First-principles data

| Formula | Space group | Method | Result |
|---|---|---|---|
| Zn$_{2}$Ga$_{3}$Al$_{2}$ | No. 71 | r²SCAN | volume of the unit cell 240.5 Å³; number of atoms in the cell 14 |
| Ba$_{2}$IrPtGe | No. 129 | r²SCAN | unit cell volume 287.4 Å³; number of formula units Z 2 |
| TiGeO$_{4}$ | No. 65 | rigid-ion Morse (force field) | conventional cell volume (12 atoms) 119.1 Å³ |
| LiTiAlGa | No. 25 | r²SCAN | conventional cell volume (Z = 2) 120.9 Å³; volume per atom 15.11 Å³ |
| InBNAs | R3m | r²SCAN | unit cell volume (hexagonal axes, Z = 3) 163.8 Å³; volume per atom 13.65 Å³ |
| Tl$_{2}$In$_{3}$Br$_{3}$I$_{2}$ | No. 12 | LDA | unit cell volume 702.3 Å³; number of formula units Z 2; volume per atom 35.12 Å³ |
| TiV$_{2}$O$_{4}$ | No. 74 | r2SCAN+U | conventional cell volume (28 atoms) 310.5 Å³; volume per atom 11.09 Å³ |
| BaYPd$_{2}$Ga$_{2}$ | No. 164 | rev-vdW-DF2 | volume of the unit cell 141.4 Å³; number of formula units Z 1; volume per atom 23.57 Å³ |
| Ti$_{8}$N$_{7}$ | No. 225 | r²SCAN | unit cell volume 603.6 Å³; number of atoms in the cell 60 |
| RbKBr2F2 | Cmcm | GGA-PBEsol | conventional cell volume 599.0 Å³; number of atoms in the cell 24 |
| tetragonal PrRh2Si2 | I4/mmm, No. 139 | r²SCAN | unit cell volume 170.6 Å³; number of formula units Z 2 |
| KAgSe | P4/nmm | GGA-PBE | unit cell volume 161.3 Å³; number of atoms in the cell 6 |
| SnSi$_{3}$ | No. 59 | r²SCAN | unit cell volume 187.3 Å³; number of formula units Z 2; volume per atom 23.42 Å³ |
| Na2BaSiSe4 | I-42m | rVV10 | cell volume V (16 atoms) 454.8 Å³ |
| LaB6 | Pm-3m | PET-OMAD-S (machine-learned potential) | cell volume V (Z = 1) 72.29 Å³ |
| AuCd-type MoPt | - | MS2 | conventional cell volume (4 atoms) 59.52 Å³; volume per atom 14.88 Å³ |